DFT results

Crystal; Space group; Theory; Result
CoFe; Cmmm, orthorhombic; GGA-PBEsol; "volume of the conventional unit cell 44.15 Å³; number of atoms in the cell 4; volume per atom 11.04 Å³"
La4BiAs2Te; P2/m, monoclinic; HSE12s; cell volume (Z = 1) 257.7 Å³
indium(I) oxide; Pn-3m, cubic; GGA-PBEsol; cell volume V (Z = 2) 131.9 Å³
Mg4ZnS5; C2/m, monoclinic; GGA-PBE; "volume of the unit cell 351.8 Å³; number of atoms in the cell 20"
MgPb2SnSe4; C2/m, monoclinic; HSE; conventional cell volume (16 atoms) 426.0 Å³
K2CdSnTeSeS2; Cm, monoclinic; HSE; cell volume (16 atoms) 477.4 Å³
Hf2AlN; Immm, orthorhombic; LDA; cell volume (Z = 2) 120.2 Å³
Sr2Mg2Ag4Al3In; Cm, monoclinic; GGA-PBEsol; "cell volume V 538.7 Å³; number of atoms in the cell 24; volume per atom 22.45 Å³"
WRe2Os2C; P-6m2, hexagonal; r²SCAN; unit cell volume (6 atoms) 78.66 Å³
stannite CuZn2GaSe4; I-42m; GGA-PBEsol; conventional cell volume (16 atoms) 350.4 Å³
Sn3Si; R3m, rhombohedral; GFN1-xTB (tight binding); "cell volume V (hexagonal axes) 368.1 Å³; number of atoms in the cell 12"
LiBa2BrO6; P-3m1, trigonal; r²SCAN; "volume of the unit cell (10 atoms) 137.1 Å³; volume per atom 13.71 Å³"
Ni5Zn8; I-43m, cubic; r²SCAN; "volume of the conventional unit cell 636.0 Å³; number of atoms in the cell 52; volume per atom 12.23 Å³"
tetrataenite (NiFe); -; GGA-PBEsol; "unit cell volume 21.52 Å³; number of formula units Z 1"
RbNi2In9; P6/mmm; r²SCAN; unit-cell volume (Z = 1) 290.5 Å³
Au2InSn2Si3; C2/m, monoclinic; r²SCAN; conventional cell volume (64 atoms) 1442 Å³
scheelite-type strontium molybdate; I41/a, tetragonal; LDA; "cell volume V (Z = 4) 328.0 Å³; volume per atom 13.67 Å³"
CsMg2Cd2As3; P4mm, tetragonal; HSE; "volume of the unit cell 221.5 Å³; number of atoms in the cell 8"
MnCo2Zn2; P41212, tetragonal; r²SCAN; "unit cell volume (Z = 4) 252.8 Å³; volume per atom 12.64 Å³"
tungsten(VI) oxide; R-3c, rhombohedral; r²SCAN; "unit cell volume (hexagonal axes) 315.2 Å³; number of atoms in the cell 24"
TaSiC2; R3m, rhombohedral; optB88-vdW; volume of the unit cell (hexagonal axes, Z = 3) 148.7 Å³
AuGeBi; P3m1, trigonal; r²SCAN; "unit cell volume 71.36 Å³; number of atoms in the cell 3; volume per atom 23.79 Å³"
AlB2-type scandium diboride; -; r²SCAN; "volume of the conventional unit cell 30.15 Å³; number of formula units Z 1; volume per atom 10.05 Å³"
ZrAgGa; P63/mmc, hexagonal; HISS; "unit cell volume (6 atoms) 110.0 Å³; volume per atom 18.33 Å³"